First-principles data

| formula | space group | case | theory | remark | result |
|---|---|---|---|---|---|
| aluminum chromium sulfide AlCrS3 | Cmc21 | at 300 K | r²SCAN+rVV10 | - | 3rd-order/2nd-order force ratio in percent for thermal displacements with classical statistics 15; four-phonon scattering as a percentage of all scattering of heat-carrying phonons 4; coherence contribution to lattice thermal conductivity in percent 0.00 |
| intermetallic VIrCoGa | F-43m | neutral Ir monovacancy, 32-atom cell | PBEsol+DMFT | - | largest long-lived d-shell local moment in the paramagnetic state 1.206 μ_B; largest equal-time local magnetic moment of any d shell 1.958 μ_B |
| TaCoRuIr | Pmmm | - | r²SCAN with spin–orbit coupling | - | m_orb(Co) for M ∥ b 0.058 μ_B; m_orb(Ru) for M ∥ b -0.010 μ_B; Co orbital magnetic moment (spin quantization axis along a) 0.063 μ_B |
| half-Heusler ScPdSb | - | holes | r²SCAN with spin–orbit coupling | The undoped crystal's own electrons and holes change the coefficient by 10 μV/K or more up to 10¹⁸ per cm³ at 300 K, up to 10¹⁹ at 600 K and up to 10²⁰ at 900 K, and the second set's often at heavier doping and lower temperature too. Those values hang on the gap, and on giving electrons and holes the same relaxation time. HSE06 gives these bands a gap of 0.40 eV | thermopower at 900 K for a doping level of 1e+18 cm⁻³ 44 uV/K; thermopower at 900 K for a doping level of 1e+19 cm⁻³ 77 uV/K; thermopower at 900 K for a doping level of 1e+20 cm⁻³ 188 uV/K; thermopower at 900 K for a doping level of 1e+21 cm⁻³ 88 uV/K |
| Sr6La6RhPd24Zn8 | Pm-3m | - | r2SCAN meta-GGA | - | density ρ 8.26 g/cm3; signed distance to the hull of all other phases (positive above) 4 meV per atom; atomisation energy per atom 4.07 eV per atom; Fermi-level density of states 0.30 per eV per atom |
| thallium manganese chloride TlMnCl3 | Pnma | - | r²SCAN+U and HSE06 | - | wavenumber of the highest-lying longitudinal polar phonon 278 cm⁻¹ |
| monoclinic ZnV2O6 (201) contacted by B2 TbMg (111) | - | - | r²SCAN+rVV10 with HSE06 band edges | this method failed a lab check: a barrier's change between two metals on one substrate; 4f levels left out | electron injection barrier 0.35 eV; hole injection barrier 3.24 eV |
| intermetallic Sc3Mg2Zr2 | Cmmm | - | r2SCAN meta-GGA | - | lightness in the CIE L*a*b* color space 80; a* value 0.00; b* -1; metric chroma C*ab 1 |